Task: estimate the PBEsol result for Ga6Sr4O12S (I-43m).
Answer: volume of the conventional unit cell 850.6 Å³, number of formula units Z 2 and volume per atom 18.49 Å³

Q: What does HSE06 give for HgInPS (Cm)?
A: The cell volume (Z = 2) is 206.5 Å³ and the volume per atom is 25.81 Å³.

Q: What does EAM (force field) give for α-titanium?
A: The unit cell volume (2 atoms) is 35.74 Å³.

Q: What does HSE06 give for CuTaHf (P4/mmm)?
A: The unit cell volume is 105.6 Å³ and the number of formula units Z is 2.

Q: What does PBEsol give for Cs2K2OAt2 (I4/mmm)?
A: The unit-cell volume (Z = 2) is 570.2 Å³ and the volume per atom is 40.73 Å³.

Task: estimate the r2SCAN+rVV10 result for PdBa4Te5 (Immm).
Answer: volume of the conventional unit cell (20 atoms) 783.2 Å³

Q: What does LDA give for Mg3ZnS3Se (R3m)?
A: The unit cell volume (hexagonal axes, 24 atoms) is 535.5 Å³.

Task: estimate the PBE result for InCuCs2Br6 (Fm-3m).
Answer: cell volume V (40 atoms) 1311 Å³ and volume per atom 32.77 Å³

Task: estimate the PET-MAD-S 1.6 (machine-learned potential) result for TiRaO3 (Pm-3m).
Answer: unit cell volume 66.73 Å³ and number of atoms in the cell 5

Task: estimate the r2SCAN result for RuNi2Ta (P4/mmm).
Answer: unit cell volume (Z = 1) 51.52 Å³

Q: What does r2SCAN give for Y2Ni2Sn (Cmmm)?
A: The volume of the conventional unit cell is 202.1 Å³, the number of formula units Z is 2 and the volume per atom is 20.21 Å³.

Task: estimate the r2SCAN+U result for Ni15O16 (R-3m).
Answer: unit cell volume (hexagonal axes, Z = 3) 884.4 Å³ and volume per atom 9.510 Å³